| Formula | Symmetry | Method | Remark | Result |
|---|---|---|---|---|
| Al₂NP | No. 156 | DFT (LDA) | - | unit-cell volume (12 atoms) 161.7 Å³; volume per atom 13.48 Å³ |
| Co₃Fe₂Mn | No. 123 | MACE-MPA-0 (machine-learned potential) | - | unit-cell volume 70.46 Å³; number of formula units Z 1 |
| C₄H₈N₂O₄ | No. 12 | HSE06+D3 | - | unit-cell volume (Z = 2) 332.6 Å³; volume per atom 9.238 Å³ |
| Hf3PtAl3Ge2 | P-62m | SevenNet-0 (machine-learned potential) | - | unit-cell volume 156.4 Å³; number of atoms in the cell 9; volume per atom 17.37 Å³ |
| Cd₄Te₃Se | No. 25 | DFT-r2SCAN | - | unit-cell volume (8 atoms) 267.8 Å³ |
| In2GaBSb2P2 | Pmm2 | PET-OMAD-S (machine-learned potential) | - | unit-cell volume 188.8 Å³; number of formula units Z 1; volume per atom 23.60 Å³ |
| rock-salt ZrN | - | DFT (LDA) | - | unit-cell volume 92.67 Å³; number of formula units Z 4; volume per atom 11.58 Å³ |
| B2 ZnTi | - | BLYP | - | unit-cell volume 31.73 Å³; number of atoms in the cell 2 |
| SnPbSe₂ | No. 166 | DFT-PBEsol | - | unit-cell volume (hexagonal axes) 655.9 Å³; number of formula units Z 6 |
| chalcopyrite InCuTe₂ | - | DFT-r2SCAN | - | unit-cell volume 485.0 Å³; number of formula units Z 4; volume per atom 30.31 Å³ |
| VW₂Si₂C₅ | No. 156 | optB88-vdW | - | unit-cell volume (Z = 1) 117.4 Å³ |
| Cs4Zn5W6O25 | R3 | DFT-r2SCAN | - | unit-cell volume (hexagonal axes, 120 atoms) 2443 Å³; volume per atom 20.36 Å³ |
| Bi₅PdSr₈ | No. 82 | r2SCAN+rVV10 | - | unit-cell volume (Z = 2) 1002 Å³ |
| MoReTe4 | R3m | rev-vdW-DF2 | - | unit-cell volume (hexagonal axes) 463.0 Å³; number of formula units Z 3 |
| Ga₅Mn₂ | No. 127 | DFT-r2SCAN | doubtful | unit-cell volume (Z = 2) 208.5 Å³; volume per atom 14.89 Å³ |
| Sc3C2F | Cmcm | DFT-PBEsol | - | unit-cell volume 297.1 Å³; number of formula units Z 4 |
| BiCsS₂ | No. 166 | r2SCAN+rVV10 | - | unit-cell volume (hexagonal axes) 361.3 Å³; number of atoms in the cell 12 |
| Ga2SnBi2 | I4/mmm | DFT-PBEsol | - | unit-cell volume (Z = 2) 255.4 Å³ |
| LuFeB2 | Pnma | DFT-PBE | - | unit-cell volume 175.8 Å³; number of atoms in the cell 16; volume per atom 10.99 Å³ |
| WTiC | No. 156 | DFT-PBE | - | unit-cell volume 37.91 Å³; number of formula units Z 1 |
| Pd5Cu | P-6m2 | SevenNet-0 (machine-learned potential) | - | unit-cell volume (Z = 1) 89.56 Å³ |
| Cr₂O₃ | No. 167 | DFT (LDA) | - | unit-cell volume (hexagonal axes, Z = 6) 265.9 Å³ |
| CuKCl₃ | No. 221 | optB88-vdW | - | unit-cell volume (Z = 1) 114.6 Å³; volume per atom 22.91 Å³ |
| 2H-SnS₂ | No. 164 | rVV10 | - | unit-cell volume 70.76 Å³; number of formula units Z 1; volume per atom 23.59 Å³ |
| IrLu₂SiTe | No. 194 | DFT-r2SCAN | - | unit-cell volume (Z = 2) 227.8 Å³; volume per atom 22.78 Å³ |
| HgBaBO₃ | No. 12 | HSE06+D3 | - | unit-cell volume 416.9 Å³; number of atoms in the cell 24 |
| Pt₂PaLu | No. 38 | DFT-r2SCAN | - | unit-cell volume (Z = 2) 171.4 Å³ |
| GaIn₃O₆ | No. 146 | DFT-PBEsol | - | unit-cell volume (hexagonal axes) 358.3 Å³; number of atoms in the cell 30 |
| SnFeAgSe₄ | No. 74 | DFT-HSE06 | - | unit-cell volume 642.8 Å³; number of formula units Z 4 |
| CoNiSn4 | P4/mmm | AM05 | - | unit-cell volume 115.6 Å³; number of formula units Z 1 |
| CuPt-ordered InAlP2 | R3m | DFT-PBE | - | unit-cell volume (hexagonal axes) 282.0 Å³; number of formula units Z 3; volume per atom 23.50 Å³ |
| SnPt₈ | No. 139 | DFT-r2SCAN | - | unit-cell volume (Z = 2) 283.3 Å³ |